{"formula": "tetragonal Hg2InLiTe4", "sg": "I-42m, No. 121", "xc": "a search for surface states (r²SCAN+rVV10)", "calculated total extent of surface states into the band gap [eV]": 0.00, "calculated band gap narrowing due to occupied surface states [eV]": 0.00, "calculated intrusion of empty surface bands into the bulk gap [eV]": 0.00}
{"formula": "BaSrMg4Sb4", "sg": "P-3m1", "case": "face: (0 1 2), atoms: as cut", "xc": "a search for surface states (r²SCAN)", "calculated total extent of surface states into the band gap [eV]": 0.00, "calculated band gap narrowing due to occupied surface states [eV]": 0.00, "calculated intrusion of empty surface bands into the bulk gap [eV]": 0.00}